LaYO3 (space group C2) was studied in DFT (r2SCAN), where its bulk modulus equals 130 GPa. Within DFT (r2SCAN), C15 SrPd2 is found to have a bulk modulus of 91 GPa. Within DFT (r2SCAN), Ag2Nb4O11 (space group Cc) is found to have a bulk modulus of 146 GPa. Within DFT (PBEsol), tetragonal SrRuNiSi2 (space group No. 119) is found to have a bulk modulus of 98 GPa. Within DFT (r2SCAN), cubic HfRu2Si (space group No. 225) is found to have a bulk modulus of 250 GPa. Within r²SCAN+rVV10, triclinic AlSi5B23 (space group No. 1) is found to have a bulk modulus of 170 GPa. Sc3CBi (space group Pm-3m) was studied in DFT (r2SCAN), where its bulk modulus equals 100 GPa. cubic Ni3TeO6 (space group No. 206) was studied in r²SCAN+U, where its bulk modulus equals 165 GPa. InAl2N3 (space group Cmc21) was studied in DFT (PBEsol), where its bulk modulus equals 178 GPa. stibioclaudetite (SbAsO3) was studied in r²SCAN+rVV10, where its bulk modulus equals 24 GPa. Experimentally, BeO (P63mc) has a bulk modulus of 214 GPa (ultrasonics). α-BeO was studied in r²SCAN+rVV10, where its bulk modulus equals 228 GPa. Within rVV10, rhombohedral Pb2Bi2STe4 (space group No. 160) is found to have a bulk modulus of 33 GPa.